First-principles data

Within DFT (r2SCAN), Ca3Ag2Ga4 [C2/m] is found to have a shear modulus of 34.6 GPa, a Young's modulus of 85.6 GPa, a Poisson ratio of 0.24, a density of 5.22 g/cm³, a hydrostatic bulk modulus of 51.3 GPa and a universal anisotropy index of 0.39.
Ag4PdF7 [P1] was studied in DFT (r2SCAN), where its shear modulus equals 10.0 GPa, its Young's modulus equals 28.6 GPa, its Poisson ratio equals 0.43, its density equals 6.48 g/cm³, its hydrostatic bulk modulus equals 62.7 GPa and its universal anisotropy index equals 2.8.
HfNbAg [P4/nmm] was studied in DFT (r2SCAN), where its shear modulus equals 53.7 GPa, its Young's modulus equals 143 GPa, its Poisson ratio equals 0.33, its density equals 11.1 g/cm³, its hydrostatic bulk modulus equals 138 GPa and its universal anisotropy index equals 0.14.
Y2Ir9B6 [P6/mmm] was studied in DFT (r2SCAN), where its shear modulus equals 139 GPa, its Young's modulus equals 352 GPa, its Poisson ratio equals 0.27, its density equals 14 g/cm³, its hydrostatic bulk modulus equals 256 GPa and its universal anisotropy index equals 0.10.